Computed values

compound & space group & theory & result \\
\hline
Na3TaS4 & P-421c & r2SCANh & conventional cell volume (16 atoms) 369.9 Å³; volume per atom 23.12 Å³ \\
Rb2CaMgSb2 & P-4m2 & r2SCAN+D3(BJ) & conventional cell volume (6 atoms) 218.8 Å³ \\
cubic yttrium hydride oxide & F-43m, cubic & r²SCAN & conventional cell volume 146.9 Å³; number of atoms in the cell 12; volume per atom 12.24 Å³ \\
B2 ScRu & - & PET-OMAD-S (machine-learned potential) & conventional cell volume (2 atoms) 31.68 Å³; volume per atom 15.84 Å³ \\
LaAu$_{2}$ZnGe & I-4m2, tetragonal & r²SCAN & conventional cell volume (10 atoms) 209.8 Å³ \\
CsLuO$_{2}$ & R-3m, rhombohedral & r2SCANh & conventional cell volume (hexagonal axes) 211.4 Å³; number of atoms in the cell 12 \\
LaLuAl$_{2}$O$_{6}$ & P4/mmm, tetragonal & GGA-PBEsol & conventional cell volume (10 atoms) 102.5 Å³; volume per atom 10.25 Å³ \\
Pt$_{2}$Sn & P6$_{3}$/mmc, hexagonal & r²SCAN & conventional cell volume (Z = 2) 102.4 Å³; volume per atom 17.07 Å³ \\